- silver(I) disulfate(001) (P-1), O-terminated, with Ag beneath, from the bulk band edges: hybrid DFT (HSE06) surface ionization energy 7.7 eV
- Pnma BaBr2(001) on P63/mmc WS2(0001): r2SCAN+rVV10 work of separation 0.279 J/m², shortest distance across 3.27 Å, interface dipole 0.308 eV
- cadmium phosphite (R-3): DFT (r2SCAN) highest phonon frequency 2485 cm-1, mean phonon frequency 595 cm-1, Debye temperature of the mean phonon frequency 1142 K, widest phonon gap 1310 cm-1, zero point energy 110.7 meV/atom, isochoric specific heat at 298 K 0.482 J/(g K)
- ordered In0.5Al0.5Se (Cc): DFT (LDA) (remark: doubtful: it includes the strain energy of another functional's geometry) formation energy -0.6 eV per atom